At the DFT-r2SCAN level, rhombohedral Mg$_{3}$Ta$_{2}$O$_{8}$ (R-3m) shows a cell volume (hexagonal axes) of 466.4 Å³ and a number of atoms in the cell of 39.
At the DFT-r2SCAN level, cubic Pd$_{2}$P (Fm-3m) shows a cell volume (Z = 4) of 184.1 Å³.
According to PET-MAD-S 1.6 (machine-learned potential), monoclinic NbW$_{2}$MoSi$_{8}$ (P2/m) has a cell volume (12 atoms) of 163.0 Å³.
At the DFT-HSE06 level, rhombohedral Li$_{2}$Mg$_{4}$O$_{5}$ (R-3m) shows a cell volume (hexagonal axes, Z = 3) of 294.4 Å³ and a volume per atom of 8.920 Å³.